Calculated properties

NaLiO (P4/nmm) by r²SCAN → splitting of the top two valence bands 0.00 eV
KCe(CO$_{3}$)(PO$_{4}$) (P2$_{1}$) by r²SCAN → splitting of the top two valence bands 0.00 eV
CdGaON (Pca2$_{1}$) by r²SCAN → splitting of the top two valence bands 0.00 eV
Li3Sm2DyTe6 (C2/m) by r2SCAN+rVV10 → splitting of the top two valence bands 0.02 eV
KSrTaS$_{4}$ (P2$_{1}$/m) by r2SCAN+rVV10 → splitting of the top two valence bands 0.02 eV
BaSrAsCl (R3m) by r2SCAN+rVV10 → splitting of the top two valence bands 0.00 eV
strontium orthogermanate (Pna2$_{1}$) by r²SCAN → splitting of the top two valence bands 0.00 eV
Ba$_{2}$(CN$_{2}$)ICl (Cm) by r2SCAN+rVV10 → splitting of the top two valence bands 0.00 eV
C₁₂H₈AgN₃O₃S (P-1) by r2SCAN+rVV10 → splitting of the top two valence bands 0.14 eV
Sr2SnO4 (Cmce) by r²SCAN → splitting of the top two valence bands 0.00 eV
defect chalcopyrite zinc gallium selenide by r²SCAN → splitting of the top two valence bands 0.00 eV
CaSnS2 (P21/c) by r²SCAN → splitting of the top two valence bands 0.27 eV
HoSF (P4/nmm) by r²SCAN → splitting of the top two valence bands 0.00 eV
Ba3La2(CO3)5F2 (C2/m) by r²SCAN → splitting of the top two valence bands 0.07 eV
MgIn$_{2}$SnAs$_{4}$ (I$\bar{4}$2m) by r2SCAN+rVV10 → splitting of the top two valence bands 0.00 eV
YIn$_{3}$S$_{6}$ (P2$_{1}$/m) by r²SCAN → splitting of the top two valence bands 0.23 eV
Li$_{4}$Y$_{3}$ScS$_{8}$ (R$\bar{3}$m) by r²SCAN → splitting of the top two valence bands 0.02 eV
K3SmAc2Te6 (C2/m) by r2SCAN+rVV10 → splitting of the top two valence bands 0.00 eV
Ra$_{3}$HgNb$_{2}$O$_{9}$ (P$\bar{3}$m1) by r²SCAN → splitting of the top two valence bands 0.00 eV
BiRhO$_{3}$ (C2/m) by r²SCAN → splitting of the top two valence bands 0.41 eV
Ca$_{2}$B$_{5}$O$_{9}$Br (Pnn2) by r²SCAN → splitting of the top two valence bands 0.00 eV
Hf$_{3}$Pd$_{4}$Bi$_{2}$Sb$_{2}$ (I$\bar{4}$2m) by r²SCAN → splitting of the top two valence bands 0.00 eV
C$_{12}$H$_{11}$N$_{3}$ (P2$_{1}$) by r2SCAN+rVV10 → splitting of the top two valence bands 0.00 eV
diphosphorus tetrabromide (P$\bar{1}$) by r2SCAN+rVV10 → splitting of the top two valence bands 1.30 eV